First-principles data

Formula; Symmetry; Functional; Result
InRh2Hf2; P4/mbm, tetragonal; r²SCAN; "5d-projected local density of states at the Fermi level per eV per hafnium atom 0.64; 4d-projected local density of states at the Fermi level per eV per rhodium atom 0.34; 5s-projected local density of states at the Fermi level per eV per indium atom 0.040; 5p-projected local density of states at the Fermi level per eV per indium atom 0.44"
MgTlNaBr6; P-31c, trigonal; r2SCAN+rVV10; "distance between the nearest magnesium and bromine atoms 2.67 Å; distance between the nearest thallium and bromine atoms 2.76 Å; distance between the nearest sodium and bromine atoms 2.95 Å"
ZnPtPd2; P4/mmm, tetragonal; r²SCAN; electronic DOS at the Fermi energy 1.01 per eV per atom
langasite-type BTGS; -; r2SCAN shifted to the HSE06 gap; "long-wavelength refractive index 1.78; optical dielectric constant 3.18; index of refraction at 589 nm 1.81; birefringence in the long-wavelength limit 0.031; Δn at 589 nm 0.034; Abbe value 49"
Cd4S2SeTe; I-42m; vdW-DF-C09; cell volume per atom 28.1 Å³/atom
α-MoGe2(100) on hexagonal BN(0001); -; r2SCAN+rVV10; "d_min (film–substrate) 3.32 Å; dipole potential step across the interface 0.49 eV"
CoMg3Sc4; P4/mmm, tetragonal; r²SCAN; "slope of ln(magnetic moment) vs. ln(volume) 1.34; bulk modulus under hydrostatic loading 56.5 GPa"
ZnAgLaAs2; P3m1, trigonal; r²SCAN; "V_zz at the La nucleus 1.95 ×10²¹ V/m²; EFG asymmetry (La) 0.00; size of the La NMR quadrupolar coupling C_Q 9.71 MHz; highest La NQR frequency 2.08 MHz; V_zz at the Ag nucleus 2.43 ×10²¹ V/m²; EFG asymmetry (Ag) 0.00"